| Compound | Symmetry | Functional | Remark | Result |
|---|---|---|---|---|
| Zr4HfGa | P4/mmm | PET-OMAD-S (machine-learned potential) | doubtful: it relaxed to a cell whose proportions differ from the given one's by over 8% | unit-cell volume (Z = 1) 125.2 Å³ |
| K2Mo2O7 | P-1 | DFT (PBEsol) | - | unit cell volume (Z = 2) 348.3 Å³ |
| ZrNBr | Pmmn | r2SCAN+D3(BJ) | - | unit cell volume (Z = 2) 128.9 Å³; volume per atom 21.49 Å³ |
| Li4Mg3In4Cl14 | Cmmm | r2SCAN+rVV10 | - | cell volume (50 atoms) 1158 Å³; volume per atom 23.17 Å³ |
| VNb7 | P4/mmm | DFT (PBEsol) | - | unit cell volume 135.8 Å³; number of formula units Z 1; volume per atom 16.98 Å³ |
| MgSb2 | P2_1/m | DFT-LDA | - | conventional cell volume 154.1 Å³; number of atoms in the cell 6; volume per atom 25.69 Å³ |
| MgCuSb | P6_3mc | PET-OMat-S (machine-learned potential) | - | cell volume 119.9 Å³; number of formula units Z 2 |
| Ta3PtN | P2_1/m | DFT (r2SCAN) | - | cell volume V 145.9 Å³; number of atoms in the cell 10; volume per atom 14.59 Å³ |
| SnSi3C2Ge2 | Pm | DFT-LDA | - | volume of the conventional unit cell (8 atoms) 120.6 Å³; volume per atom 15.07 Å³ |
| Y6WO12 | R-3 | PET-OMAD-S (machine-learned potential) | - | volume of the unit cell (hexagonal axes, Z = 3) 756.2 Å³ |
| Na2UO4 | Cmmm | r2SCAN+rVV10 | - | volume of the conventional unit cell 220.8 Å³; number of atoms in the cell 14 |
| InSbS2 | C2/m | PET-OMat-S (machine-learned potential) | - | unit cell volume 441.6 Å³; number of atoms in the cell 16 |
| apatite Ca5(PO4)3F | - | DFT (r2SCAN) | - | volume of the conventional unit cell (Z = 2) 521.6 Å³ |
| Ag | Fm-3m | DFT (PBE) | - | unit cell volume 71.51 Å³; number of atoms in the cell 4 |
| LiTaO3 | Pm-3m | AM05 | - | unit cell volume 60.80 Å³; number of atoms in the cell 5 |
| AgIn4 | I4/mmm | DFT (r2SCAN) | - | cell volume V 238.7 Å³; number of atoms in the cell 10 |